compound	space group	system	functional	result
orthorhombic barium bromide	Pnma	-	r2SCAN+rVV10 shifted to the HSE06 gap	onset of direct absorption at 1 per μm 5.90 eV; theoretical onset above band gap 0.56 eV; onset of direct absorption at 10 per μm 6.30 eV; direct absorption at 589 nm 0.00 per μm; efficiency of an ideal solar cell 0.5 μm thick by direct absorption 0.0 %
Zn₂NiCa₂	Ibam	-	r2SCAN	absorption of a small sphere in water (400 to 700 nm) 29 μm²/μm³; absorption of a small sphere in water (700 to 1350 nm) 6.3 μm²/μm³
YCs₃F₆	I4/mmm	-	r2SCAN	electrons per atom (filled shells, Cs 5p) 5.9; band centre from the valence band top (filled shells, Cs 5p) -5.20 eV; electrons per atom (filled shells, Y 4d) 1.0; band centre from the valence band top (filled shells, Y 4d) -1.36 eV; electrons per atom (filled shells, F 2p) 5.7; band centre from the valence band top (filled shells, F 2p) -0.82 eV
PaIn₂Ba₃O₉	P3̄m1	-	r2SCAN	states at the Fermi level 0.33 per eV per atom
HgCd₄SeTe₄	Cm	Ga_Cd center (site 4 of 4), 1 in 12	r2SCAN	theoretical widest gap near the Fermi level 0.289 eV; theoretical gap between filled and empty levels 0.000 eV
InGeSe	R3̄m	N_Se center, in the growth that favours it most	r2SCAN+rVV10 with HSE06 band edges	formation energy with Fermi level in mid gap 2.09 eV
IrRhZrHf	F4̄3m	-	r2SCAN	unscreened plasma energy of free electrons 6.26 eV; lowest plasmon 12.42 eV; plasmonic quality −ε1/ε2 at 633 nm 0.57; sunlight absorbed by an opaque piece 38 %; daylight through a 10 nm film 51 %; mean interband ε2 from 800 to 2500 nm 29
NiCo₂Ta	-	thin (100)-oriented layer, about 9 Å thick	PBEsol	magnetic moment 0.37 μB per atom
FeCuPb₂Ba₂O₆	Pnc2	-	r2SCAN+U	shear modulus 29 GPa; Young's modulus 77 GPa
Y2Pd2O7	Fd-3m	-	r2SCAN	magnetic moment 0.00 μB per atom
cubic ruthenium diselenide	-	at 600 K	r2SCAN	frequency below which heat is carried in 100 nm grains (50%) 116 cm-1; frequency below which heat is carried in 100 nm grains (90%) 194 cm-1
melilite-type MnBa₂Si₂O₇	-	-	r2SCAN+U	magnetic moment 0.00 μB per atom